First-principles data

Pd7Cu in Fmmm by PET-OMat-S (machine-learned potential) => cell volume per atom 15 Å³ per atom
SrPd₄Zn₂Al in R-3m by r2SCAN => cell volume per atom 18 Å³ per atom
Sb₂AsTe in P2/m, P2/m ordered phase, 67% dissimilar pairs by PBEsol => cell volume per atom 27 Å³ per atom
Ti₃Zn₄ in P6₃/m by r2SCAN => cell volume per atom 15 Å³ per atom